Calculations on Sn₃CdPb₂S₆ (C2/m) with HSE06 yield a volume of the conventional unit cell of 610.4 Å³, a number of atoms in the cell of 24 and a volume per atom of 25.43 Å³.
With HISS, we obtain for RePd2 (Cmcm) a cell volume V of 172.0 Å³ and a number of atoms in the cell of 12.